Calculated properties

At the r²SCAN level, Ga<sub>2</sub>Ni<sub>4</sub>Zn<sub>3</sub> (#12) shows a density of states at the Fermi level of 0.35 per eV per atom.